Zr2Si2TeSe [P4mm], +2% biaxial strain in the (110) plane / PBEsol / density of states within about 0.2 eV of the Fermi energy 0.115 states/eV per atom / E_strained − E_unstrained 9.552 meV per atom / average in-plane stress (σ_xx + σ_yy)/2 (tensile > 0) 3.648 GPa